PaB2P2N7 (Pmn2_1, no. 31) / r2SCAN / magnetic moment per formula unit: 0.00 μB
ScPd2Ga (Fm-3m, no. 225) / r2SCAN / magnetic moment per formula unit: 0.00 μB
Mg4Mn4Sn3Ge (I4mm) / SCAN (remark: another spin order may be lower) / magnetic moment per formula unit: 15.19 μB
ScHfNi2H6 (Amm2, no. 38) / r2SCAN / magnetic moment per formula unit: 0.00 μB
GdW3(CN)N4 (Cm, no. 8) / r2SCAN / magnetic moment per formula unit: 6.94 μB
Pb2TiMnO6 (P4/mmm, no. 123) / AM05 (remark: another spin order may be lower) / magnetic moment per formula unit: 3.00 μB
Ru3Si (Fm-3m, no. 225) / PBEsol+SOC / magnetic moment per formula unit: 1.50 μB
CrCo2Ge (Fm-3m) / MVS / magnetic moment per formula unit: 4.06 μB
disodium molybdate (Na2MoO4) (Fddd, no. 70) / r2SCAN / magnetic moment per formula unit: 0.00 μB
LiMnVF6 (P42nm) / r2SCAN / magnetic moment per formula unit: 0.00 μB
CaMoF5 (P2_1/c, no. 14) / r²SCAN+U / magnetic moment per formula unit: 3.00 μB
Ti3Ni8In5 (Pm-3m, no. 221) / r2SCAN / magnetic moment per formula unit: 0.00 μB